r2SCAN+rVV10 with HSE06 band edges gives the Ga vacancy in Al₃GaSb₄ (space group P4̄3m) (remark: further charges may be stable) a transition level ε(1-/2-) measured from the VBM of 0.57 eV, a transition level ε(1-/2-) measured down from the CBM of 0.56 eV, a transition level ε(2-/3-) measured from the VBM of 0.82 eV and a transition level ε(2-/3-) measured down from the CBM of 0.30 eV. DFT-r2SCAN predicts that Y₄GeN₃ (space group P6₃/mmc) has an atomic volume of 17 Å³/atom. DFT-r2SCAN gives IrAg₂KF₈ (space group P2/m) a calculated band gap of 0.0 eV. DFT-r2SCAN predicts that Cu₉Sc₂La (space group P6₃/mmc) has a ΔE_f of -0.2 eV atom⁻¹.